Calculated properties

- BiPaV2O8 (I-4m2): r²SCAN g(EF) 0.12 per eV per atom
- Cr4N (I41md): r²SCAN g(EF) 0.45 per eV per atom